Calculated properties

HSE06 run on La3Ga5ZrO14 [P321] finished: cell volume = 308.2 Å³, number of formula units Z = 1
TPSS run on CaAu2In [Fm-3m] finished: cell volume = 340.5 Å³, number of formula units Z = 4
LDA run on tetragonal Cu2GaAlTe4 [I-4, #82] finished: cell volume = 427.1 Å³, number of formula units Z = 2, volume per atom = 26.70 Å³
r2SCAN+U run on monoclinic Nd2FeO5 [C2, #5] finished: cell volume (32 atoms) = 453.8 Å³